Simulation summary

Sc3Hf2Sb3 [P63/mcm] by r2SCAN → computed electronic band gap 0.00 eV
BiTe [P-3m1] by r2SCAN+rVV10 → computed electronic band gap 0.00 eV
ZnAl4Si [I41/amd] by HSE06 → computed electronic band gap 0.00 eV
bismuth ferrite [P4mm, no. 99], under uniaxial strain of +2.4% in the [110] direction, other dimensions fixed by B3PW91 (remark: doubtful: the step to a band edge, which was taken from another method's bands, may not hold here) → computed electronic band gap 3.37 eV
Ca10Ge16B6O51 [Pba2, no. 32] by vdW-DF-cx → computed electronic band gap 3.12 eV
C2H6Zn [P2_1/c, no. 14] by DD-RSH-CAM → computed electronic band gap 7.16 eV
Cd3Hg2SeTe4 [R3m], -2.4% biaxial strain in the (10-10) plane, other dimensions held by HSE06 → computed electronic band gap 0.69 eV
Sc2NbVO7 [Cm] by HSE06 → computed electronic band gap 3.03 eV